Simulation summary

formula, symmetry, theory, result
As2CaNiO7, "P2_1/c, monoclinic", r²SCAN+U shifted to the HSE06 gap, refractive index at 589 nm (at 46° from c) 1.77; refractive index at 589 nm (along b) 1.80; refractive index at 589 nm (at 26° from a) 1.80
CmTaO4, "C2/c, monoclinic", r²SCAN shifted to the HSE06 gap, refractive index at 589 nm (along b) 2.08; refractive index at 589 nm (at 55° from a) 2.09; refractive index at 589 nm (at 15° from c) 2.16
potassium lanthanum plutonium sulfide K3La2PuS6, "C2/m, monoclinic", r²SCAN+rVV10 shifted to the HSE06 gap, refractive index at 589 nm (nearly perpendicular to the ab plane) 2.02; refractive index at 589 nm (at 3° from a) 2.17; refractive index at 589 nm (along b) 2.18
SbBO3, P-1, r²SCAN+rVV10 shifted to the HSE06 gap, refractive index at 589 nm (at 54° from a) 1.91; refractive index at 589 nm (at 40° from c) 2.02; refractive index at 589 nm (at 35° from b) 2.09
thallium plutonium chloride TlPuCl5, "C2/c, monoclinic", r²SCAN+rVV10 shifted to the HSE06 gap, refractive index at 589 nm (at 25° from a) 1.99; refractive index at 589 nm (at 50° from c) 2.09; refractive index at 589 nm (along b) 2.11
K3Sr2PaTe6, C2/m, r²SCAN shifted to the HSE06 gap+SOC, refractive index at 589 nm (nearly perpendicular to the ab plane) 2.53; refractive index at 589 nm (along b) 2.71; refractive index at 589 nm (at 3° from a) 2.72
CdO8P2Pt, "C2/m, monoclinic", r²SCAN shifted to the HSE06 gap, refractive index at 589 nm (at 30° from a) 1.94; refractive index at 589 nm (along b) 1.98; refractive index at 589 nm (at 30° from c) 2.05
C9H7NO4, "P2_1, monoclinic", r²SCAN+rVV10 shifted to the HSE06 gap, refractive index at 589 nm (at 19° from a) 1.65; refractive index at 589 nm (along b) 2.01; refractive index at 589 nm (at 11° from c) 2.27
C14H10Cl4Fe2N8, "P2_1/c, monoclinic", r²SCAN+rVV10 shifted to the HSE06 gap, refractive index at 589 nm (at 17° from c) 1.66; refractive index at 589 nm (along b) 2.00; refractive index at 589 nm (at 20° from a) 2.09
cesium indium hafnium fluoride CsInHfF6, "P312, trigonal", r²SCAN shifted to the HSE06 gap, refractive index at 589 nm (across c) 1.57; refractive index at 589 nm (along c) 1.56
lanthanum copper telluride LaCuTe2, "P-42_1m, tetragonal", r²SCAN+rVV10 shifted to the HSE06 gap, refractive index at 589 nm (across c) 3.80; refractive index at 589 nm (along c) 3.47
strontium magnesium cadmium bromide SrMgCdBr6, "P-31c, trigonal", r²SCAN+rVV10 shifted to the HSE06 gap, refractive index at 589 nm (across c) 1.89; refractive index at 589 nm (along c) 1.88
AsCl2F6Rb3, "C2/m, monoclinic", r²SCAN shifted to the HSE06 gap, refractive index at 589 nm (along b) 1.44; refractive index at 589 nm (along a) 1.45; refractive index at 589 nm (along c) 1.46
sodium bismuth plutonium selenide Na3BiPu2Se6, "C2/m, monoclinic", r²SCAN+rVV10 shifted to the HSE06 gap, refractive index at 589 nm (perpendicular to the ab plane) 2.39; refractive index at 589 nm (along a) 2.61; refractive index at 589 nm (along b) 2.64
AsKO5Pu, "C2/c, monoclinic", r²SCAN shifted to the HSE06 gap, refractive index at 589 nm (perpendicular to the bc plane) 1.74; refractive index at 589 nm (along b) 1.79; refractive index at 589 nm (along c) 2.15
bismuthinite (Bi2S3), -, r²SCAN+rVV10 shifted to the HSE06 gap, refractive index at 589 nm (along a) 3.84; refractive index at 589 nm (along b) 4.21; refractive index at 589 nm (along c) 4.38
C9H4S4, "C2/c, monoclinic", r²SCAN+rVV10 shifted to the HSE06 gap, refractive index at 589 nm (along b) 1.97; refractive index at 589 nm (nearly perpendicular to the bc plane) 2.32; refractive index at 589 nm (at 7° from c) 2.62
N2OZr2, "P1, triclinic", r²SCAN shifted to the HSE06 gap, refractive index at 589 nm (at 49° from a) 2.67; refractive index at 589 nm (nearly perpendicular to the bc plane) 2.71; refractive index at 589 nm (at 33° from b) 2.72
Cd2ClP, "I-42d, tetragonal", r²SCAN+rVV10 shifted to the HSE06 gap, refractive index at 589 nm (across c) 2.68; refractive index at 589 nm (along c) 2.78
C7H7N5O2S, "P-1, triclinic", r²SCAN+rVV10 shifted to the HSE06 gap, refractive index at 589 nm (at 33° from b) 1.64; refractive index at 589 nm (at 44° from c) 1.79; refractive index at 589 nm (at 24° from a) 2.04
KCu(CO3)2, R-3, r²SCAN shifted to the HSE06 gap, refractive index at 589 nm (across c) 4.78; refractive index at 589 nm (along c) 2.63
tin hydride SnH4, "C2/c, monoclinic", r²SCAN+rVV10 shifted to the HSE06 gap, refractive index at 589 nm (along b) 1.73; refractive index at 589 nm (at 54° from c) 1.73; refractive index at 589 nm (at 23° from a) 1.75
C15H14CoN2O4, "P-1, triclinic", r²SCAN+rVV10 shifted to the HSE06 gap, refractive index at 589 nm (at 43° from a) 1.57; refractive index at 589 nm (at 40° from b) 1.81; refractive index at 589 nm (at 46° from c) 2.04
NaO6SbTe, "P-31c, trigonal", r²SCAN shifted to the HSE06 gap, refractive index at 589 nm (across c) 1.83; refractive index at 589 nm (along c) 1.75
Li2AgScBr6, R3, r²SCAN+rVV10 shifted to the HSE06 gap, refractive index at 589 nm (across c) 2.04; refractive index at 589 nm (along c) 2.05
C12H12CoN10O2, "Aea2, orthorhombic", r²SCAN+rVV10 shifted to the HSE06 gap, refractive index at 589 nm (along a) 1.77; refractive index at 589 nm (along b) 1.88; refractive index at 589 nm (along c) 1.59
Al2BrIS2, "Cm, monoclinic", r²SCAN+rVV10 shifted to the HSE06 gap, refractive index at 589 nm (at 51° from a) 2.00; refractive index at 589 nm (along b) 2.05; refractive index at 589 nm (at 28° from c) 2.15
Na2Ti6O13, C2/m, r²SCAN shifted to the HSE06 gap, refractive index at 589 nm (along a) 2.13; refractive index at 589 nm (along b) 2.14; refractive index at 589 nm (perpendicular to the ab plane) 2.25
sodium palladium platinum oxide NaPdPtO4, "Imma, orthorhombic", r²SCAN shifted to the HSE06 gap, refractive index at 589 nm (along a) 2.73; refractive index at 589 nm (along b) 2.76; refractive index at 589 nm (along c) 3.21
magnesium iron aluminum oxide MgFeAlO4, "Imma, orthorhombic", r²SCAN+U shifted to the HSE06 gap, refractive index at 589 nm (along a) 1.92; refractive index at 589 nm (along b) 1.90; refractive index at 589 nm (along c) 1.94
thallium ruthenium chloride Tl2RuCl6, "I4/mmm, tetragonal", r²SCAN+rVV10 shifted to the HSE06 gap, refractive index at 589 nm (across c) 2.46; refractive index at 589 nm (along c) 2.69
lithium nickel titanium oxide Li2NiTiO4, "P2/m, monoclinic", r²SCAN+U shifted to the HSE06 gap, refractive index at 589 nm (at 35° from c) 2.01; refractive index at 589 nm (along b) 2.17; refractive index at 589 nm (at 17° from a) 2.27